We ran DFT (r2SCAN) on NbTaMo2 in Cmmm and found that its unit cell volume is 133.4 Å³ and its number of formula units Z is 2.
We ran DFT (PBEsol) on CaRh3Ge2 in P6/mmm and found that its unit cell volume (6 atoms) is 100.6 Å³.
When Cs2LiNbS4 in Fddd is calculated with r²SCAN+rVV10, the unit cell volume (Z = 8) is 2021 Å³.
We ran DFT (PBEsol) on half-Heusler HfNiSi and found that its unit cell volume (12 atoms) is 187.2 Å³.
When Sc3RhIn2GaGe2 in Amm2 is calculated with DFT (r2SCAN), the unit cell volume (18 atoms) is 340.7 Å³ and the volume per atom is 18.93 Å³.
When Co2B in I4/mmm is calculated with DFT (PBEsol), the unit cell volume (Z = 2) is 54.76 Å³ and the volume per atom is 9.126 Å³.
When ZrTiCo2Bi2 in P-4m2 is calculated with DFT (PBEsol), the unit cell volume is 110.8 Å³ and the number of atoms in the cell is 6.
We ran DFT (r2SCAN) on Ga32As7P24Cl in P-43m and found that its unit cell volume (Z = 1) is 1338 Å³.
When Fe3Co2 in R-3m is calculated with DFT (r2SCAN), the unit cell volume (hexagonal axes, Z = 3) is 171.9 Å³.
When Ta10Co10AlGe9 in P-4 is calculated with DFT (r2SCAN), the unit cell volume (30 atoms) is 455.7 Å³.
We ran DFT (PBE) on spinel GeFe2O4 and found that its unit cell volume (Z = 8) is 604.1 Å³.
When CsNaNiP2 in Cmcm is calculated with DFT (r2SCAN), the unit cell volume is 478.0 Å³ and the number of formula units Z is 4.
We ran DFT (PBEsol) on Hf4Zr2Ni3Pt3Ge6 in Pmm2 and found that its unit cell volume (Z = 1) is 319.0 Å³.
When BS4 in I4_1/amd is calculated with r²SCAN+rVV10, the unit cell volume is 429.2 Å³ and the number of atoms in the cell is 20.
When BiCu15CdZn8Ge7S32 in P-4 is calculated with DFT (r2SCAN), the unit cell volume is 1222 Å³ and the number of formula units Z is 1.
We ran DFT (PBEsol) on K2MoF5 in P4/mmm (remark: not the ground state; doubtful: two programs disagree under PBEsol) and found that its unit cell volume is 150.4 Å³ and its number of formula units Z is 1.
When yttrium monoaluminate (YAlO3) in R-3c is calculated with r²SCAN+rVV10, the unit cell volume (hexagonal axes, 30 atoms) is 300.6 Å³ and the volume per atom is 10.02 Å³.
When In2AlP2As in P3m1 is calculated with GFN1-xTB (tight binding), the unit cell volume is 148.7 Å³, the number of formula units Z is 1 and the volume per atom is 24.79 Å³.
When CaPbSn2Te4 in P2/m is calculated with rev-vdW-DF2, the unit cell volume is 273.3 Å³ and the number of formula units Z is 1.
We ran DFT (r2SCAN) on CsSr2TcO6 in R3 and found that its unit cell volume (hexagonal axes, Z = 3) is 472.8 Å³.
We ran SevenNet-0 (machine-learned potential) on MgZnSSe in P3m1 and found that its unit cell volume is 187.2 Å³ and its number of formula units Z is 2.
We ran PET-OMat-S (machine-learned potential) on LuSF in P4/nmm and found that its unit cell volume (6 atoms) is 91.98 Å³.
When rock-salt scandium(III) nitride is calculated with r²SCAN+rVV10, the unit cell volume is 91.10 Å³ and the number of atoms in the cell is 8.
When Zr5Zn4 in Im-3m is calculated with DFT (r2SCAN), the unit cell volume (Z = 14) is 2391 Å³.
We ran DFT (r2SCAN) on Be3HgS2Se2 in Fmm2 and found that its unit cell volume is 584.2 Å³ and its number of formula units Z is 4.
When elemental sulfur (S) in P3_121 is calculated with DFT (PBEsol), the unit cell volume is 74.74 Å³ and the number of atoms in the cell is 3.
When Rb3Au3Zn4 in P2_1/m is calculated with DFT (r2SCAN), the unit cell volume (20 atoms) is 599.0 Å³.
When rutile-type iridium(IV) oxide is calculated with SevenNet-l3i5 (machine-learned potential), the unit cell volume (Z = 2) is 65.89 Å³.
When yttrium selenide fluoride (YSeF) in P2_1/m is calculated with DFT (r2SCAN), the unit cell volume is 514.1 Å³ and the number of atoms in the cell is 24.
We ran DFT (PBEsol) on B2 cobalt monoaluminide and found that its unit cell volume (2 atoms) is 22.49 Å³ and its volume per atom is 11.24 Å³.
We ran hybrid DFT (HSE06) on Ag3AlGa2S6 in P31m and found that its unit cell volume (Z = 1) is 224.7 Å³.
We ran EAM (force field) on TiAg in Pmma and found that its unit cell volume is 70.95 Å³ and its number of atoms in the cell is 4.